Calculated properties

Within rVV10, trigonal MnSnTaS6 in P3m1 is found to have a net spin moment of 0.33 μ_B/atom.
orthorhombic Cs2HfSeS2 in Cmcm was studied in r2SCAN+rVV10, where its DOS effective mass m_d* of the conduction band equals 1.6 m_e, its effective density of states in the conduction band at 300 K equals 4.9e+19 cm^-3, its energy separation to the next conduction band equals 0.87 eV, its hole eff. mass equals 0.94 m_e, its density-of-states mass m_d* for holes equals 1.7 m_e and its VB effective density of states at 300 K equals 5.5e+19 cm^-3.